Simulation summary

formula & space group & method & shear modulus G [GPa] & Young's modulus [GPa] & Poisson's ratio ν & density [g/cm³] & bulk modulus B [GPa] & A^U \\
\hline
C₃H₇CdNO₆ & Pna2₁, no. 33 & r2SCAN+rVV10 & 11.0 & 29.1 & 0.32 & 2.54 & 27.4 & 0.17 \\